DFT results

According to r²SCAN+rVV10, monoclinic TlUSe$_{2}$Cl (space group P2$_{1}$/m) has a unit cell volume (10 atoms) of 313.9 Å³.